DFT results

r2SCAN+U predicts that CuBe4O5 [P-4m2] has a largest site-resolved magnetic moment of 0.64 Bohr magnetons, a spontaneous magnetization of 0.00 T and an energy of the lowest non-ferromagnetic order relative to the ferromagnetic state of -23 meV per magnetic atom.

r2SCAN+DMFT at 600 K with a fixed double counting, paramagnetic gives ScTiAs [P4/nmm] a paramagnetic DMFT band gap of 0.0 eV, a ratio of the DMFT effective mass to the band mass of 1.13 and a DMFT local moment μ_loc (instantaneous) of 1.626 Bohr magnetons.

r2SCAN+rVV10 gives Sc5Sb4Te [I4/m] a u_rms,∥c(Sc, 298 K) of 0.093 Å, an rms vibrational amplitude of scandium in a direction perpendicular to c at 298 K of 0.095 Å, a u_rms,∥c(Sb, 298 K) of 0.083 Å, an rms vibrational amplitude of antimony in a direction perpendicular to c at 298 K of 0.084 Å, a u_rms,∥c(Te, 298 K) of 0.083 Å and an rms vibrational amplitude of tellurium in a direction perpendicular to c at 298 K of 0.087 Å.

r2SCAN+U predicts that GeVMoO6 [Pc] has a Néel point of 146 K, a mean-field transition temperature T_MF of 242 K, an asymptotic Curie temperature of 28 K, a magnon band width of 148 meV, a maximum magnon velocity of 18 km s⁻¹ and a magnon velocity (minimum) of 12 km s⁻¹.

r2SCAN predicts that Ca6AsP2N [P2_1/c] has a single-crystal elastic constant C11 of 86.7 GPa, a single-crystal elastic constant C12 of 40.3 GPa, a single-crystal elastic constant C13 of 31.7 GPa, a single-crystal elastic constant C22 of 103 GPa, a single-crystal elastic constant C23 of 31.5 GPa and a single-crystal elastic constant C33 of 78.4 GPa.

r2SCAN+rVV10 gives amorphous Sb22Ge20Se43S15 (remark: a learned potential made the glass) a high-frequency relative permittivity (ε_∞) of 8.93 and a static relative permittivity of 18.9.

r2SCAN gives chalcopyrite-type zinc germanium phosphide ((001) in-plane biaxial strain of -1.5%) a lattice parameter a of 5.365 Å, a length of lattice vector c of 10.87 Å, a calculated density of 4.245 g cm⁻³, a mean NN distance of 2.329 Å, a smallest first-neighbour distance of zinc of 2.343 Å and a d_max from Zn to its first coordination shell of 2.343 Å. Experimentally, unstrained ZnGeP2 (chalcopyrite, I-42d) has a = 5.465, c = 10.708 Å (single crystal) and a density of 4.17 g/cm³.

r2SCAN predicts that LaAg3F12 [R-3c] has an E_above_hull of 39 meV/atom, a cohesive energy per atom of 3.40 eV atom⁻¹ and a calculated density of 5.31 g cm⁻³.

r2SCAN gives VMo2Cr3 [Cmmm] an interband ε_2 at 0.5 eV of 28, an interband ε_2 at 0.75 eV of 22, an interband ε_2 at 1 eV of 26, an interband ε_2 at 1.25 eV of 29, an interband ε_2 at 1.5 eV of 31 and an interband ε_2 at 2 eV of 37.

r2SCAN gives Mn2PdTe4 [C2/m] a DOS(E_F) (with SOC) of 0.43 per eV per atom.

r2SCAN predicts that Li6MgBr2Cl6 [Fm-3m] has a minimum Mg–Cl interatomic distance of 2.51 Å and a minimum Li–Br interatomic distance of 2.62 Å.

r2SCAN gives Y3Sc2Rh3 [Cmcm] a heat of formation of -0.77 eV atom⁻¹.